## CuAgO (No. 224), disordered solid solution
r2SCAN meta-GGA results
remark: The cell didn't keep the structure that is given, since it was strained by 7%, so its values are those of a distorted form
average Cu–O bond length: 1.82 angstrom
average Ag–O bond length: 2.11 angstrom